formula  space group  functional  result
ScRhGa5  P4/mmm  DFT-r2SCAN  superconducting energy gap 0.027 meV; London penetration depth λL 44 nm; coherence length 4600 nm; phonon-enhanced Sommerfeld coefficient 6.0 mJ/(K² mol of formula units); density of states at the Fermi level for both spins 0.27 per eV per atom; Drude plasma energy 5.3 eV
Sr2Rh5B4  Fmmm  DFT-r2SCAN  superconducting energy gap 0.95 meV; relative width of the superconducting gap distribution 100 %; London penetration depth λL 76 nm; coherence length 50 nm; phonon-enhanced Sommerfeld coefficient 19 mJ/(K² mol of formula units); density of states at the Fermi level for both spins 0.43 per eV per atom
Hf3In  Pm-3m  DFT-r2SCAN  superconducting energy gap 0.023 meV; London penetration depth λL 64 nm; coherence length 2500 nm; phonon-enhanced Sommerfeld coefficient 9.2 mJ/(K² mol of formula units); density of states at the Fermi level for both spins 0.71 per eV per atom; Drude plasma energy 3.6 eV
MgPt3  Pm-3m  PBEsol + SOC  superconducting energy gap 0.15 meV; relative width of the superconducting gap distribution 39 %; London penetration depth λL 44 nm; coherence length 380 nm; phonon-enhanced Sommerfeld coefficient 15 mJ/(K² mol of formula units); density of states at the Fermi level for both spins 1.08 per eV per atom
Nb5Sb4  I4/m  DFT-r2SCAN  superconducting energy gap 0.020 meV; London penetration depth λL 83 nm; coherence length 2700 nm; phonon-enhanced Sommerfeld coefficient 15 mJ/(K² mol of formula units); density of states at the Fermi level for both spins 0.51 per eV per atom; Drude plasma energy 2.8 eV
B33 ZrAl  -  DFT-r2SCAN  superconducting energy gap 0.089 meV; London penetration depth λL 53 nm; coherence length 830 nm; phonon-enhanced Sommerfeld coefficient 4.0 mJ/(K² mol of formula units); density of states at the Fermi level for both spins 0.59 per eV per atom; Drude plasma energy 4.5 eV
Ta2V3Si  P63/mmc  PBEsol + SOC  superconducting energy gap 1.2 meV; relative width of the superconducting gap distribution 39 %; London penetration depth λL 77 nm; coherence length 27 nm; phonon-enhanced Sommerfeld coefficient 22 mJ/(K² mol of formula units); density of states at the Fermi level for both spins 0.88 per eV per atom
SrRhGa4  Pmma  DFT-r2SCAN  superconducting energy gap 0.067 meV; London penetration depth λL 59 nm; coherence length 1500 nm; phonon-enhanced Sommerfeld coefficient 5.3 mJ/(K² mol of formula units); density of states at the Fermi level for both spins 0.26 per eV per atom; Drude plasma energy 4.0 eV